{"formula": "CdIr2O6", "sg": "P-31m", "xc": "hybrid DFT (HSE06)", "size of the largest magnetic moment inside any iridium atomic sphere [μB]": 0.81, "size of the largest magnetic moment inside any oxygen atomic sphere [μB]": 0.26}
{"formula": "Hg4ZnSe4Te", "sg": "Imm2", "xc": "Stillinger-Weber (force field)", "mean atomic volume [Å3/atom]": 28.1}